Simulation summary

When SrFeN2 (P21/c) is calculated with r²SCAN, the unit cell volume (16 atoms) is 227.0 Å³.

When Ca2SiO4 (P21/c, No. 14) is calculated with GGA-PBEsol, the volume of the conventional unit cell (Z = 4) is 374.9 Å³.

When GaAl2P3 (P3m1, No. 156) is calculated with revPBE+D3(BJ), the volume of the conventional unit cell is 120.7 Å³ and the number of atoms in the cell is 6.

We ran r²SCAN on LaCoGe3 (I4mm, No. 107) and found that its cell volume is 185.7 Å³ and its number of formula units Z is 2.

We ran GGA-PBEsol on Na2Li3F5 (I4/mmm, No. 139) and found that its unit-cell volume is 202.6 Å³ and its number of formula units Z is 2.

We ran r²SCAN on NiRu2Al (F-43m, No. 216) and found that its conventional cell volume is 207.1 Å³, its number of formula units Z is 4 and its volume per atom is 12.94 Å³.

We ran GGA-PBEsol on Sn5Se3Te2 (C2/m, No. 12) and found that its unit cell volume is 562.9 Å³ and its number of formula units Z is 2.

When Nb3S2 (I4/mmm, No. 139) is calculated with r2SCAN+D3(BJ), the volume of the conventional unit cell is 169.0 Å³ and the number of formula units Z is 2.

We ran HSE06+D3 on scheelite-type BaMoO4 (I41/a, No. 88) and found that its unit cell volume (24 atoms) is 390.7 Å³.

We ran r²SCAN on Sc3Ti4Ge2N10 (R-3m, No. 166) and found that its cell volume (hexagonal axes) is 611.6 Å³ and its number of formula units Z is 3.

We ran HSE06+D3 on Si2H4O2SSe (Pc) and found that its volume of the conventional unit cell is 292.9 Å³ and its number of atoms in the cell is 20.

We ran HSE on KBC2O6 (I-42d) and found that its unit cell volume is 544.8 Å³ and its number of formula units Z is 4.

When BaCd2CuO4 (Amm2) is calculated with r²SCAN, the unit cell volume is 272.7 Å³, the number of formula units Z is 2 and the volume per atom is 17.04 Å³.

When Ba2Ca3Ag2 (C2/m, No. 12) is calculated with r²SCAN, the unit cell volume (14 atoms) is 543.8 Å³ and the volume per atom is 38.84 Å³.

We ran r²SCAN on NbAu5 (Cmmm) and found that its volume of the unit cell (Z = 2) is 211.7 Å³.

We ran LDA on Ca4ZnO5 (I4/mmm, No. 139) and found that its unit cell volume (20 atoms) is 250.6 Å³.

When MgZrSiO5 (Cc, No. 9) is calculated with r²SCAN, the unit cell volume is 393.1 Å³, the number of atoms in the cell is 32 and the volume per atom is 12.28 Å³.

When WMo2N3 (P-3m1, No. 164) is calculated with PET-OMAD-S (machine-learned potential), the volume of the conventional unit cell (Z = 2) is 118.2 Å³ and the volume per atom is 9.850 Å³.

We ran PET-OMat-S (machine-learned potential) on ordered Ge0.125Si0.875 (R-3m, No. 166) and found that its cell volume V (hexagonal axes) is 997.5 Å³ and its number of atoms in the cell is 48.

When Ca2Pd5As2 (P4/mmm, No. 123) is calculated with r²SCAN, the unit cell volume (Z = 1) is 162.4 Å³ and the volume per atom is 18.04 Å³.

When ZrCo4Al5 (P4/mmm, No. 123) is calculated with GGA-PBEsol, the unit cell volume (Z = 1) is 126.6 Å³.

When delta-AuSn (P63/mmc) is calculated with PET-MAD-S 1.6 (machine-learned potential), the unit cell volume is 91.83 Å³ and the number of atoms in the cell is 4.

We ran r²SCAN on RbGaBiH (P3m1, No. 156) and found that its volume of the unit cell (Z = 1) is 111.3 Å³ and its volume per atom is 27.83 Å³.

We ran r²SCAN on Rb2NaNiF6 (Fm-3m) (remark: doubtful: the run may have ended in a false, metastable or unconverged electronic or spin state) and found that its conventional cell volume (40 atoms) is 586.0 Å³ and its volume per atom is 14.65 Å³.